[GGA-PBEsol] barium selenate (BaSeO4) (I4_1/amd): volume of the conventional unit cell (24 atoms) = 419.3 Å³
[PET-MAD-S 1.6 (machine-learned potential)] Cu2CdSnS2Se2 (P1): cell volume (Z = 1) = 182.6 Å³, volume per atom = 22.82 Å³
[GGA-PBE] LaBiCu2S4 (Pc): conventional cell volume = 331.2 Å³, number of formula units Z = 2
[optB88-vdW] Sn2Ta3Hf3 (R32): volume of the unit cell (hexagonal axes) = 486.1 Å³, number of formula units Z = 3, volume per atom = 20.25 Å³
[GGA-PBEsol] Sn4In3SbSe10 (Pm): conventional cell volume = 475.7 Å³, number of formula units Z = 1
[r²SCAN] CaYMg (P4/nmm): unit cell volume = 196.0 Å³, number of formula units Z = 2
[GGA-PBEsol] HgBe3S4 (P-43m): unit cell volume (Z = 1) = 133.6 Å³
[GGA-PBEsol] Al3CoNi (P3m1): volume of the unit cell = 66.99 Å³, number of formula units Z = 1
[SevenNet-l3i5 (machine-learned potential)] BeAgVO4 (I-4): volume of the conventional unit cell = 189.1 Å³, number of atoms in the cell = 14
[GGA-PBE] NbHf3N4 (P4/mmm): unit cell volume = 92.10 Å³, number of formula units Z = 1
[HSE] geikielite (magnesium titanate) (R-3): cell volume (hexagonal axes, 30 atoms) = 305.4 Å³
[SOGGA] Ti2Ta2CN (P3m1): volume of the unit cell = 77.23 Å³, number of formula units Z = 1, volume per atom = 12.87 Å³
[GGA-PBEsol] AlPd2LaMg (I-4m2): conventional cell volume (Z = 2) = 200.8 Å³
[GGA-PBEsol] FeB-type hafnium monosilicide (Pnma): cell volume V = 134.2 Å³, number of atoms in the cell = 8, volume per atom = 16.78 Å³
[r²SCAN] CdPdCa (P-62m): volume of the conventional unit cell (Z = 3) = 200.3 Å³, volume per atom = 22.26 Å³
[GGA-PBEsol] FeMnCr4B4 (P4/m): unit-cell volume = 85.47 Å³, number of atoms in the cell = 10